Formula & Space group & Theory & Rms displacement along one axis (Cu, 0 K) [pm] & Rms displacement along one axis (Cu, 300 K) [pm] & Rms displacement along one axis (Ga, 0 K) [pm] & Rms displacement along one axis (Ga, 300 K) [pm] & Rms displacement along one axis (Se, 0 K) [pm] & Rms displacement along one axis (Se, 300 K) [pm] \\
\hline
tetragonal CuCd$_{2}$GaSe$_{4}$ & I$\bar{4}$2m & DFT-r2SCAN & 5.6 & 14.3 & 4.5 & 10.8 & 4.4 & 11.0 \\